Task: estimate the r2SCAN result for TiV2C (space group Cmmm).
Answer: middle principal plasma frequency normalised by the highest 0.71, solar absorptance of a flat surface 42 %, luminous transmittance in daylight (200 nm film) 0.00 %, negative of the ratio of the real to the imaginary part of the permittivity at 555 nm 0.00, reflectance (555 nm) 56 % and reflectivity difference ΔR between polarisations at λ = 555 nm 13 points

Q: What does r2SCAN give for Pu2C3-type lanthanum sesquicarbide?
A: The middle principal plasma frequency normalised by the highest is 1, the solar absorptance of a flat surface is 47 %, the luminous transmittance in daylight (10 nm film) is 52 %, the negative of the ratio of the real to the imaginary part of the permittivity at 633 nm is 0.43, the reflectance (633 nm) is 45 % and the reflectivity difference ΔR between polarisations at λ = 633 nm is 0 points.

Q: What does r2SCAN give for tetragonal Cu6CaGe2 (space group P4/mmm)?
A: The middle principal plasma frequency normalised by the highest is 1, the solar absorptance of a flat surface is 34 %, the luminous transmittance in daylight (200 nm film) is 0.00 %, the negative of the ratio of the real to the imaginary part of the permittivity at 555 nm is 0.51, the reflectance (555 nm) is 59 % and the reflectivity difference ΔR between polarisations at λ = 555 nm is 15 points.

Task: estimate the r2SCAN result for layered perovskite MoSr2O4 (space group I4/mmm).
Answer: middle principal plasma frequency normalised by the highest 0.14, solar absorptance of a flat surface 66 %, luminous transmittance in daylight (10 nm film) 80 %, negative of the ratio of the real to the imaginary part of the permittivity at 633 nm 0.00, reflectance (633 nm) 26 % and ⟨ε_2^inter⟩ (λ = 800–2500 nm) 2.1